r2SCAN+D3(BJ) run on C7H8O2Te (space group P-1, no. 2), uniaxial strain ε = +0.75% along [010] finished: cell volume per atom = 11 A^3/atom
r2SCAN+SOC run on Ta3Nb2VC6 (space group C2/m, no. 12) (remark: doubtful: it includes the strain energy of another functional's geometry) finished: ΔH_f = -0.7 eV/atom